PBE+D3(BJ) gives TaW2ReS8 (space group Pmm2) a cell volume V (Z = 1) of 208.0 Å³ and a volume per atom of 17.33 Å³.
MACE-MPA-0 (machine-learned potential) gives monoclinic MgGeAs₂O₈ (space group No. 12) a cell volume V (24 atoms) of 287.8 Å³.
r2SCAN predicts that ZrTi2Mn (space group P4/mmm) has a cell volume V (Z = 1) of 66.48 Å³.
PBEsol gives BaTiPN (space group P4/nmm) a cell volume V (8 atoms) of 155.4 Å³.
r2SCAN gives orthorhombic GaMnB (space group No. 62) a cell volume V of 130.2 Å³ and a number of formula units Z of 4.
r²SCAN+rVV10 gives rhombohedral LuOBr (space group No. 166) a cell volume V (hexagonal axes, Z = 6) of 352.8 Å³.
SevenNet-0 (machine-learned potential) predicts that Ga3PAsSb (space group Cm) has a cell volume V (12 atoms) of 292.0 Å³ and a volume per atom of 24.33 Å³.
vdW-DF-cx predicts that trigonal RuLaI (space group No. 164) has a cell volume V (6 atoms) of 184.5 Å³.
r2SCAN predicts that Zr3Ti3Ge2Si (space group P-62m) has a cell volume V (Z = 1) of 161.5 Å³ and a volume per atom of 17.95 Å³.
PBEsol predicts that titanite-type CaGe₂O₅ (space group No. 15) has a cell volume V of 366.0 Å³, a number of formula units Z of 4 and a volume per atom of 11.44 Å³.
r2SCAN predicts that monoclinic Bi₄PtRh₃ (space group No. 10) has a cell volume V of 172.0 Å³ and a number of formula units Z of 1.
PET-OMAD-S (machine-learned potential) gives tetragonal Pd₂Ta₃ (space group No. 139) a cell volume V (10 atoms) of 164.3 Å³.